Calculations on Er3CsSe5 in Pnma, No. 62 with r2SCAN+rVV10 shifted to the HSE06 gap yield a n(0) of 2.39, a high-frequency dielectric constant ε∞ of 5.70, an index of refraction at 589 nm of 2.57, a long-wavelength Δn of 0.076, a Δn(589 nm) of 0.102 and a direct optical absorption onset E_onset at 1 μm⁻¹ of 2.86 eV. With PBEsol+DMFT, we obtain for TiZrSi in P-62m, No. 189 a max. long-lived d moment (PM state) of 0.126 μ_B, a max. d-shell μ_inst of 1.630 μ_B and a quasiparticle mass enhancement of 1.104.